Computed values

Compound & Space group & Case & Method & Result \\
\hline
Al$_3$BN$_4$ & Cm, no. 8 & p-type transport & HSE06 + SOC & peak relaxation-time-normalized power factor at 300 K with S at least 100 μV K⁻¹ in absolute value 11 ×10¹⁰ W/(m K² s) \\
1L-MgCl$_2$/1L-PtO$_2$ & - & - & HSE06 with r2SCAN's spin-orbit shift & theoretical energy gap of the bottom layer 3.43 eV; theoretical energy gap of the top layer 7.44 eV \\
In6GaSn5 & Immm & - & r2SCAN meta-GGA & hyperbolic bandwidth 0.00 eV; average interband dielectric loss factor ε″ over the 800–2500 nm band 114 \\
RuPrSi$_2$ & P2$_1$/m, no. 11 & Ru-99 Mossbauer data & r2SCAN meta-GGA & Ru Mössbauer isomer shift with respect to ruthenium metal -0.27 mm/s; e²qQ for Ru -0.24 mm/s; principal EFG component V$_{zz}$ at the Ru site -3.16 ×10²¹ V/m²; asymmetry parameter η of the Ru EFG tensor 0.18 \\